Simulation summary

When N replacing S (site 6 of 6) in NbS3SeSn (No. 156) (1 out of 18) is calculated with optB88-vdW (remark: doubtful: it includes the strain energy of another functional's geometry), the substitution energy is 0.98 eV.

When the (100) surface of MgZr2O5 (Cmcm) (ending in MgZr2O5 over MgZr2O5, from the bulk band edges) is calculated with DFT-r2SCAN, the E_vac − E_VBM is 6.52 eV.

When the Sr-Zn-Ga compound Sr3Zn2Ga9 (No. 71) is calculated with DFT-r2SCAN, the 450 nm reflectance is 64 %, the 550 nm reflectance is 64 %, the 633 nm reflectance is 62 % and the 650 nm reflectance is 61 %.

When calcium orthostannate (No. 64) is calculated with DFT-r2SCAN, the electron effective mass along a is 0.38 m_0, the electron mass parallel to the c-axis is 0.42 m_0 and the electron effective mass along [010] is 0.55 m_0.

We ran r2SCAN+U on CsKNp2O7 (cesium potassium neptunium oxide) (No. 123) and found that its cell volume per atom is 17.5 Å³ per atom.

We ran DFT-r2SCAN on the Ba-Sr-Pd compound BaSrPd2 (No. 26) and found that its plasma frequency is 1.13 eV, its root mean square (RMS) electron velocity on the Fermi surface is 2.89 ×10⁵ m/s, its electrical resistivity times electron MFP is 120 ×10⁻¹⁶ Ω m², its minimum plasma energy ħω_p is 0.89 eV, its highest plasma frequency ωp in any direction is 1.44 eV and its resistivity–mean free path product along the best axis is 75.1 ×10⁻¹⁶ Ω m².

We ran r2SCAN+DMFT at 600 K with a fixed double counting, paramagnetic on Ti2PdC (titanium palladium carbide) (No. 194) and found that its DMFT spectral gap in the paramagnetic state is 0.0 eV, its DMFT quasiparticle mass enhancement m*/mb is 1.10, its coefficient of the T-linear electronic heat capacity per formula unit in DMFT is 8.4 mJ/(mol K²), its instantaneous local moment from dynamical mean-field theory is 1.533 μB and its DMFT local moment m_loc on long timescales is 0.09 μB.

We ran PET-OMat-S (machine-learned potential) on the Ta-Pt-Zn compound TaPt3Zn2 (No. 123) (with the lattice vectors of VPt3Zn2) and found that its lowest zone-centre optic mode frequency (negative when imaginary) is 60.99 cm-1.